First-principles data

Q: What does r2SCAN give for VFeIrZn in F-43m?
A: The permittivity at 633 nm (ε1) is 3.9 and the permittivity at 633 nm (ε2) is 30.

Q: What does r2SCAN give for Ta11Nb4B20 in Immm?
A: The unscreened plasma energy of free electrons is 5.89 eV, the least unscreened plasma energy over polarisations is 5.40 eV, the lowest plasmon is 23.35 eV, the plasmonic quality −ε1/ε2 at 633 nm is 0.11, the sunlight absorbed by an opaque piece is 39 % and the daylight through a 10 nm film is 26 %.

Task: estimate the r2SCAN result for a (001)-oriented surface of Cs2TeO4 in Pnma.
Answer: surface ionization energy 5.80 eV

Q: What does r2SCAN give for BaAg2GeF8 in P2/m?
A: The bulk over shear modulus is 3.53, the longitudinal sound speed is 3.30 km/s, the transverse sound speed is 1.50 km/s, the mean sound speed is 1.69 km/s, the Debye temperature is 202 K and the minimum lattice thermal conductivity is 0.57 W/(m K).

Q: What does HSEsol give for monazite CePO4?
A: The energy of formation is -3.27 eV per atom.
In the lab, it shows a formation enthalpy of -1939 kJ/mol (monoclinic).

Q: What does r2SCAN+rVV10 give for RbKAuBi in Pbcm?
A: The energy of formation is -0.49 eV per atom.

Task: estimate the r2SCAN+SOC result for Ba2MgBi2 in Cmc2_1 (remark: The undoped crystal's own electrons and holes change the coefficient by 10 μV/K or more up to 10¹⁸ per cm³ at 600 K and up to 10¹⁹ at 900 K, and the second set's often at heavier doping and lower temperature too. Those values hang on the gap, and on giving electrons and holes the same relaxation time. r2SCAN usually makes a gap too narrow. HSE06 gives these bands a gap of 0.47 eV).
Answer: undoped carriers of each sign (300 K) 6e+14 per cm³, undoped carriers of each sign (600 K) 2.5e+17 per cm³ and undoped carriers of each sign (900 K) 2.7e+18 per cm³

Q: What does r2SCAN+rVV10 give for Cu(111) on Na2O(110) (antifluorite structure) (remark: this method failed a lab check: a work of adhesion's change between two substrates)?
A: The work of separation is 1.05 J/m², the work of adhesion (at most twice the metal's surface energy) is 1.05 J/m² and the contact angle is 116 degrees.